At the r²SCAN+SOC level, conduction electrons in hexagonal Pr-Cu-Pb compound PrCuPb [No. 194] (remark: The undoped crystal's own electrons and holes change the coefficient by 10 μV/K or more up to 10²¹ per cm³ at 300 K, up to 10²¹ at 600 K and up to 10²¹ at 900 K, and the second set's often at heavier doping and lower temperature too. Those values hang on the overlap, and on giving electrons and holes the same relaxation time. r2SCAN can close a real gap. In the DFT code and without spin-orbit coupling, HSE06 gives these bands no gap) shows a highest power factor over relaxation time (300 K) of 1.9 ×10¹⁰ W/(m K² s), a highest power factor over relaxation time (600 K) of 5.4 ×10¹⁰ W/(m K² s) and a highest power factor over relaxation time (900 K) of 10 ×10¹⁰ W/(m K² s). According to r²SCAN+SOC, electrons in K3Ag3As2 [R-3m] has a highest power factor over relaxation time (with a coefficient of at least 100 microvolt per K, 300 K) of 4.0 ×10¹⁰ W/(m K² s) and a highest power factor over relaxation time (with a coefficient of at least 100 microvolt per K, 600 K) of 31 ×10¹⁰ W/(m K² s). At the HSE06+SOC level, p-type transport in rhombohedral Ba$_{4}$ZrTi$_{3}$O$_{12}$ (barium zirconium titanium oxide) [No. 166] shows a highest power factor over relaxation time (300 K) of 6.1 ×10¹⁰ W/(m K² s), a highest power factor over relaxation time (600 K) of 18 ×10¹⁰ W/(m K² s) and a highest power factor over relaxation time (900 K) of 25 ×10¹⁰ W/(m K² s). At the r²SCAN+SOC level, conduction electrons in monoclinic Bi$_{2}$Se$_{3}$O$_{9}$ [No. 14] shows a highest power factor over relaxation time (300 K) of 6.3 ×10¹⁰ W/(m K² s), a highest power factor over relaxation time (600 K) of 7.3 ×10¹⁰ W/(m K² s) and a highest power factor over relaxation time (900 K) of 7.3 ×10¹⁰ W/(m K² s). According to HSE06+SOC, electrons in CuSi2P3 [Cc] has a highest power factor over relaxation time (with a coefficient of at least 100 microvolt per K, 300 K) of 11 ×10¹⁰ W/(m K² s). According to r²SCAN+SOC, conduction electrons in orthorhombic Lu$_{2}$TiO$_{5}$ (lutetium titanium oxide) [No. 63] (remark: The electrons are so heavy that they may hop rather than move in bands, which the calculation assumes) has a highest power factor over relaxation time (300 K) of 22 ×10¹⁰ W/(m K² s), a highest power factor over relaxation time (600 K) of 24 ×10¹⁰ W/(m K² s) and a highest power factor over relaxation time (900 K) of 22 ×10¹⁰ W/(m K² s). According to r²SCAN+SOC, p-type transport in monoclinic TiKPSe$_{5}$ [No. 12] (remark: The undoped crystal's own electrons and holes change the coefficient by 10 μV/K or more up to 10¹⁹ per cm³ at 900 K, and the second set's often at heavier doping and lower temperature too. Those values hang on the gap, and on giving electrons and holes the same relaxation time. r2SCAN usually makes a gap too narrow. HSE06 gives these bands a gap of 1.63 eV) has a highest power factor over relaxation time (300 K) of 9.1 ×10¹⁰ W/(m K² s), a highest power factor over relaxation time (600 K) of 15 ×10¹⁰ W/(m K² s) and a highest power factor over relaxation time (900 K) of 18 ×10¹⁰ W/(m K² s). At the HSE06+SOC level, conduction electrons in monoclinic HgZn$_{2}$Te$_{3}$ (mercury zinc telluride) [No. 9] shows a highest power factor over relaxation time (300 K) of 1.2 ×10¹⁰ W/(m K² s), a highest power factor over relaxation time (600 K) of 4.1 ×10¹⁰ W/(m K² s) and a highest power factor over relaxation time (900 K) of 14 ×10¹⁰ W/(m K² s). According to r²SCAN+SOC, p-type transport in monoclinic Sn$_{2}$Cd$_{2}$Sb$_{3}$P [No. 5] (remark: The undoped crystal's own electrons and holes change the coefficient by 10 μV/K or more up to 10¹⁸ per cm³ at 300 K, up to 10¹⁹ at 600 K and up to 10²⁰ at 900 K, and the second set's often at heavier doping and lower temperature too. Those values, of which some even have their sign reversed, hang on the gap, and on giving electrons and holes the same relaxation time. r2SCAN usually makes a gap too narrow. HSE06 gives these bands a gap of 0.26 eV) has a highest power factor over relaxation time (with a coefficient of at least 100 microvolt per K, 300 K) of 4.5 ×10¹⁰ W/(m K² s), a highest power factor over relaxation time (with a coefficient of at least 100 microvolt per K, 600 K) of 16 ×10¹⁰ W/(m K² s) and a highest power factor over relaxation time (with a coefficient of at least 100 microvolt per K, 900 K) of 35 ×10¹⁰ W/(m K² s). At the r²SCAN+SOC level, conduction electrons in trigonal MgCaSrBaSi$_{2}$O$_{8}$ [No. 156] shows a highest power factor over relaxation time (with a coefficient of at least 100 microvolt per K, 300 K) of 2.8 ×10¹⁰ W/(m K² s), a highest power factor over relaxation time (with a coefficient of at least 100 microvolt per K, 600 K) of 7.9 ×10¹⁰ W/(m K² s) and a highest power factor over relaxation time (with a coefficient of at least 100 microvolt per K, 900 K) of 29 ×10¹⁰ W/(m K² s). According to r²SCAN+SOC, electrons in RbBiF6 [R-3] has a highest power factor over relaxation time (300 K) of 4.1 ×10¹⁰ W/(m K² s), a highest power factor over relaxation time (600 K) of 9.9 ×10¹⁰ W/(m K² s) and a highest power factor over relaxation time (900 K) of 14 ×10¹⁰ W/(m K² s). According to HSE06+SOC, holes in ZnSb2O6 [P42/mnm] has a highest power factor over relaxation time (300 K) of 41 ×10¹⁰ W/(m K² s), a highest power factor over relaxation time (600 K) of 63 ×10¹⁰ W/(m K² s) and a highest power factor over relaxation time (900 K) of 68 ×10¹⁰ W/(m K² s). At the HSE06+SOC level, electrons in Zn2TaN3 [Cmc21] shows a highest power factor over relaxation time (with a coefficient of at least 100 microvolt per K, 300 K) of 4.3 ×10¹⁰ W/(m K² s) and a highest power factor over relaxation time (with a coefficient of at least 100 microvolt per K, 600 K) of 18 ×10¹⁰ W/(m K² s). At the r²SCAN+SOC level, p-type transport in cubic Sr$_{6}$ZrO$_{8}$ (strontium zirconium oxide) [No. 225] shows a highest power factor over relaxation time (300 K) of 34 ×10¹⁰ W/(m K² s), a highest power factor over relaxation time (600 K) of 42 ×10¹⁰ W/(m K² s) and a highest power factor over relaxation time (900 K) of 45 ×10¹⁰ W/(m K² s). At the HSE06+SOC level, p-type transport in monoclinic BaTa$_{2}$N$_{4}$ (barium tantalum nitride) [No. 9] shows a highest power factor over relaxation time (300 K) of 8.2 ×10¹⁰ W/(m K² s), a highest power factor over relaxation time (600 K) of 15 ×10¹⁰ W/(m K² s) and a highest power factor over relaxation time (900 K) of 19 ×10¹⁰ W/(m K² s). At the HSE06+SOC level, conduction electrons in orthorhombic BaTeF$_{6}$ [No. 43] shows a highest power factor over relaxation time (300 K) of 4.6 ×10¹⁰ W/(m K² s), a highest power factor over relaxation time (600 K) of 5.6 ×10¹⁰ W/(m K² s) and a highest power factor over relaxation time (900 K) of 5.5 ×10¹⁰ W/(m K² s).